Computed values

DFT-r2SCAN run on Ga13CN (No. 160) finished: unit-cell volume (hexagonal axes, 45 atoms) = 862.0 Å³, volume per atom = 19.16 Å³
DFT-r2SCAN run on MgZn2-type SmRe2 finished: volume of the unit cell = 228.6 Å³, number of formula units Z = 4, volume per atom = 19.05 Å³
SCAN run on Pt2CdZn intermetallic (No. 47) finished: cell volume = 61.28 Å³, number of formula units Z = 1
DFT (LDA) run on SrMg2Ag4 intermetallic (No. 139) finished: conventional cell volume (14 atoms) = 276.7 Å³
DFT-r2SCAN run on BaPtH4 (Immm) finished: volume of the conventional unit cell (12 atoms) = 170.2 Å³, volume per atom = 14.18 Å³
LAK run on barium lead titanium oxide (Ba2Pb4TiO8) (No. 139) finished: unit-cell volume (30 atoms) = 570.2 Å³
DFT-r2SCAN run on dysprosium cobalt boride (Dy2Co5B4) (No. 69) finished: cell volume V (Z = 4) = 488.8 Å³
SevenNet-0 (machine-learned potential) run on strontium hafnium niobium oxide (Sr3Hf2NbO9) (No. 164) finished: unit cell volume = 210.6 Å³, number of atoms in the cell = 15
BEEF-vdW run on Sc3ZnAlIn intermetallic (No. 139) finished: unit cell volume = 488.2 Å³, number of formula units Z = 4
DFT (LDA) run on spinel Mg2GeO4 finished: conventional cell volume (Z = 8) = 552.8 Å³
MACE-MPA-0 (machine-learned potential) run on NiRhCuAl (F-43m) finished: unit-cell volume (Z = 4) = 203.6 Å³
vdW-DF2 run on potassium indium selenide (KInSe2) (No. 15) (remark: it relaxed far from the starting structure) finished: unit-cell volume (Z = 16) = 2224 Å³, volume per atom = 34.75 Å³
r2SCAN+rVV10 run on potassium thallium palladium chloride (KTl2PdCl5) (No. 44) finished: volume of the conventional unit cell (Z = 2) = 506.3 Å³
DFT-r2SCAN run on Sc4PdGa3 intermetallic (No. 25) finished: volume of the conventional unit cell (8 atoms) = 154.5 Å³, volume per atom = 19.31 Å³
DFT-PBEsol run on SrAl2As2 (P63/mmc) finished: cell volume (Z = 2) = 243.4 Å³
MS2 run on CsScSSe (No. 160) finished: unit cell volume (hexagonal axes, 12 atoms) = 330.0 Å³